Computed values

[OFR2] InNbHf2 in P4/mmm, tetragonal: conventional cell volume (4 atoms) = 81.32 Å³